Calculated properties

When SrPbS2 [R-3m] is calculated with r²SCAN+rVV10, the volume of the unit cell (hexagonal axes) is 322.6 Å³, the number of atoms in the cell is 12 and the volume per atom is 26.88 Å³.
We ran HSE on YAlCO [R-3m] and found that its unit cell volume (hexagonal axes) is 318.5 Å³, its number of formula units Z is 6 and its volume per atom is 13.27 Å³.
We ran r²SCAN on CsAg2Sb2 [I4/mmm] and found that its unit cell volume is 292.0 Å³ and its number of atoms in the cell is 10.
We ran r²SCAN on L12 LaPb3 [Pm-3m] and found that its unit cell volume is 121.1 Å³ and its number of atoms in the cell is 4.
When tin diselenide (SnSe2) [Fd-3m] is calculated with PET-OMAD-S (machine-learned potential), the conventional cell volume (Z = 16) is 1249 Å³.
We ran GGA-PBEsol on titanium orthosilicate (TiSiO4) [P2] and found that its unit cell volume is 286.9 Å³ and its number of atoms in the cell is 18.
When In3GaP3Sb [R3m] is calculated with HISS, the volume of the unit cell (hexagonal axes) is 622.1 Å³, the number of formula units Z is 3 and the volume per atom is 25.92 Å³.
We ran GGA-PBEsol on Ba2PtH6 [Cmce] and found that its conventional cell volume is 497.0 Å³ and its number of formula units Z is 4.
When BaZrP2 [R-3m] is calculated with r²SCAN, the unit cell volume (hexagonal axes) is 300.1 Å³ and the number of formula units Z is 3.
When RbCsZn2P2 [P-3m1] is calculated with GGA-PBEsol, the volume of the conventional unit cell is 158.4 Å³ and the number of formula units Z is 1.
When CoPd5 [R32] is calculated with EAM (force field), the conventional cell volume (hexagonal axes) is 257.5 Å³, the number of formula units Z is 3 and the volume per atom is 14.31 Å³.
We ran DFT-LDA on Ca2SiSe4 [Ama2] and found that its cell volume (28 atoms) is 682.8 Å³ and its volume per atom is 24.39 Å³.